With r²SCAN with HSE06 band edges, we obtain for F-terminated diamond(100) covered by Nb (remark: this method failed its lab check) an n-type SBH of 0.86 eV and a p-type SBH of 4.43 eV.